First-principles data

1. wurtz-stannite Ag2CdSnS4, hole carriers: r2SCAN with spin–orbit coupling (remark: The undoped crystal's own electrons and holes change the coefficient by 10 μV/K or more up to 10¹⁹ per cm³ at 900 K, and the second set's often at heavier doping and lower temperature too. Those values hang on the gap, and on giving electrons and holes the same relaxation time. r2SCAN usually makes a gap too narrow. HSE06 gives these bands a gap of 1.41 eV) Seebeck coefficient α for a doping density of 1e+18/cm³ at 900 K 102 μV K⁻¹, Seebeck coefficient α for a doping density of 1e+19/cm³ at 900 K 492 μV K⁻¹, Seebeck coefficient α for a doping density of 1e+20/cm³ at 900 K 314 μV K⁻¹, Seebeck coefficient α for a doping density of 1e+21/cm³ at 900 K 155 μV K⁻¹
2. monoclinic SrPuI4 [C2/m]: HSE06 computed band gap 1.12 eV
3. monoclinic MnPSe4 [C2/m], at 300 K: r2SCAN+rVV10 force from third-order IFCs as % of that from second-order IFCs at classical thermal displacements 17, percentage contribution of four-phonon processes to the scattering of heat-carrying phonons 4, percentage of lattice thermal conductivity from wave-like tunnelling 1
4. cubic Rb2KRhF6 [Fm-3m]: r2SCAN linear pressure coefficient of Eg 39.3 meV/GPa, computed bandgap volume deformation potential αV -1.68 eV, computed slope of the minimum direct gap vs. ln(V/V0) -1.68 eV, bulk modulus B 42.7 GPa